{"compound": "MAB phase Mn₂AlB₂", "method": "r2SCAN", "energy above the convex hull [meV/atom]": 0.0, "energy of cohesion [eV atom⁻¹]": 4.88, "density of states at the Fermi level [per eV per atom]": 0.36, "unenhanced Sommerfeld coefficient γ [mJ/(mol K²)]": 4.20, "volumetric mass density [g/cm3]": 5.49}
{"compound": "orthorhombic Ag₂Se", "space_group": "Pnma, orthorhombic", "method": "r2SCAN", "vibrational entropy at 50 K [J/(mol K)]": 32.7, "vibrational entropy at 100 K [J/(mol K)]": 71.1, "vibrational entropy at 200 K [J/(mol K)]": 118.8, "vibrational entropy at 298 K [J/(mol K)]": 147.6, "vibrational entropy at 600 K [J/(mol K)]": 199.5, "vibrational entropy at 1000 K [J/(mol K)]": 237.6, "measured": "Ag2Se (P212121): standard entropy = 150.71 J/(mol K) (298 K)"}
{"compound": "trigonal Ba₂RhAgIn₆", "space_group": "P-3m1, trigonal", "method": "r2SCAN", "energy above the convex hull [meV/atom]": 120, "energy of cohesion [eV atom⁻¹]": 3.09, "density of states at the Fermi level [per eV per atom]": 0.56, "unenhanced Sommerfeld coefficient γ [mJ/(mol K²)]": 13.1, "volumetric mass density [g/cm3]": 7.13}
{"compound": "orthorhombic Ti₃NbSn₂", "space_group": "Cmmm, orthorhombic", "method": "r2SCAN", "energy above the convex hull [meV/atom]": 27, "energy of cohesion [eV atom⁻¹]": 4.85, "density of states at the Fermi level [per eV per atom]": 0.60, "unenhanced Sommerfeld coefficient γ [mJ/(mol K²)]": 8.46, "volumetric mass density [g/cm3]": 7.14, "ΔEf with SOC [eV atom⁻¹]": -0.352}
{"compound": "orthorhombic Zr₃MoSi₂", "space_group": "Fmm2, orthorhombic", "method": "PBEsol+DMFT", "electronic specific-heat coefficient γ [mJ/(mol K²)]": 9.750}
{"compound": "tetragonal Ti₄VMn₅", "space_group": "P4/mmm, tetragonal", "method": "r2SCAN", "energy above the convex hull [meV/atom]": 1, "energy of cohesion [eV atom⁻¹]": 4.10, "density of states at the Fermi level [per eV per atom]": 0.75, "unenhanced Sommerfeld coefficient γ [mJ/(mol K²)]": 17.7, "volumetric mass density [g/cm3]": 6.27}
{"compound": "BaAu4Sn4", "space_group": "C2/m", "method": "r2SCAN", "energy above the convex hull [meV/atom]": 59, "energy of cohesion [eV atom⁻¹]": 3.55, "density of states at the Fermi level [per eV per atom]": 0.44, "unenhanced Sommerfeld coefficient γ [mJ/(mol K²)]": 9.36, "volumetric mass density [g/cm3]": 9.83, "ΔEf with SOC [eV atom⁻¹]": -0.361}
{"compound": "monoclinic Y₅Sc₄Al₄", "space_group": "C2/m, monoclinic", "method": "r2SCAN", "energy above the convex hull [meV/atom]": 36, "energy of cohesion [eV atom⁻¹]": 4.22, "density of states at the Fermi level [per eV per atom]": 0.78, "unenhanced Sommerfeld coefficient γ [mJ/(mol K²)]": 23.9, "volumetric mass density [g/cm3]": 3.68}
{"compound": "tetragonal Ta₃VRu₂", "space_group": "P4/mmm, tetragonal", "method": "r2SCAN", "energy above the convex hull [meV/atom]": 31, "energy of cohesion [eV atom⁻¹]": 7.22, "density of states at the Fermi level [per eV per atom]": 0.46, "unenhanced Sommerfeld coefficient γ [mJ/(mol K²)]": 6.48, "volumetric mass density [g/cm3]": 14.1, "ΔEf with SOC [eV atom⁻¹]": -0.372}
{"compound": "trigonal Cr₅Se₆S₂", "space_group": "P-3m1, trigonal", "method": "r2SCAN", "energy above the convex hull [meV/atom]": 41, "energy of cohesion [eV atom⁻¹]": 3.78, "density of states at the Fermi level [per eV per atom]": 0.28, "unenhanced Sommerfeld coefficient γ [mJ/(mol K²)]": 8.6, "volumetric mass density [g/cm3]": 5.13}
{"compound": "tetragonal CoInGe", "space_group": "P4/nmm, tetragonal", "method": "PBEsol+DMFT", "electronic specific-heat coefficient γ [mJ/(mol K²)]": 10.371}
{"compound": "tetragonal Ti₂VIr₂CuAl₂", "space_group": "P-4m2, tetragonal", "method": "r2SCAN", "energy above the convex hull [meV/atom]": 0.0, "energy of cohesion [eV atom⁻¹]": 5.74, "density of states at the Fermi level [per eV per atom]": 0.23, "unenhanced Sommerfeld coefficient γ [mJ/(mol K²)]": 4.32, "volumetric mass density [g/cm3]": 9.51, "ΔEf with SOC [eV atom⁻¹]": -0.814}